Task: estimate the DFT (PBEsol) result for CsCl-type InLa (space group Pm-3m).
Answer: elastic constant C44 41.00 GPa and Poisson's ratio (Hill average) 0.321